DFT results

## Hf2ZrTiO8 in I-42m, no. 121
revTPSS results
volume of the unit cell: 262.5 Å³
number of formula units Z: 2

## VNbMo2O10 in P4mm
PBE results
volume of the conventional unit cell (Z = 1): 204.3 Å³

## MgTeO3 in Pbca, no. 61
r²SCAN+rVV10 results
volume of the unit cell (40 atoms): 569.6 Å³

## Si2H7N3O2 in P-1, no. 2
rVV10 results
cell volume V: 299.4 Å³
number of atoms in the cell: 28

## NiCo3O8 in R-3m, no. 166
r²SCAN+U+rVV10 results
unit cell volume (hexagonal axes, Z = 3): 355.3 Å³

## RbAuSe2 in C2/m, no. 12
HSE06 results
cell volume V (Z = 2): 276.1 Å³

## Cs2PtF5 in P4/mmm, no. 123
PET-MAD-S 1.6 (machine-learned potential) results
conventional cell volume (8 atoms): 177.4 Å³

## Al4AsSb3 in I-42m
optB88-vdW results
conventional cell volume (16 atoms): 453.0 Å³